First-principles data

| compound | space group | functional | depth of the other spin channel's band edge below the valence band maximum [eV] | absolute difference between majority- and minority-spin CBM energies [eV] |
|---|---|---|---|---|
| Cd1 F6 Ru1 | #148 | r²SCAN | 0.72 | 1.44 |
| Cr1 F6 Sr2 | #136 | r²SCAN+U | 4.97 | 0.43 |
| Co1 F6 Rb1 V1 | #15 | r²SCAN+U | 1.24 | 1.28 |
| F6 In1 Sn1 V1 | #1 | r²SCAN+U+rVV10 | 0.37 | 1.22 |
| Fe1 Li1 O14 P4 V1 | #1 | r²SCAN+U | 0.55 | 0.85 |
| P4 S12 U1 | #88 | r²SCAN+rVV10 | 0.64 | 0.83 |
| Nb3 O24 P6 Si1 | #146 | r²SCAN | 3.39 | 0.11 |
| F7 O5 V4 | #1 | r²SCAN+U | 1.65 | 0.71 |
| K2Sc2PuS6 | C2/m | r²SCAN+rVV10 | 0.60 | 1.01 |
| Dy₂NiMnO₆ double perovskite | - | r²SCAN+U | 0.41 | 0.81 |
| F6 Ni1 Y1 | #2 | r²SCAN+U | 0.79 | 1.45 |
| Ag1 O12 Pu3 Rb2 | #166 | r²SCAN+U | 0.01 | 0.04 |
| Ce5 Li1 S8 | #82 | r²SCAN | 1.44 | 0.17 |
| europium(II) thiosilicate | #11 | r²SCAN | 2.49 | 0.48 |
| Co3 F8 Zn1 | #21 | r²SCAN+U | 0.13 | 0.05 |
| Ag2 O4 Pu1 | #65 | r²SCAN+U | 0.04 | 0.52 |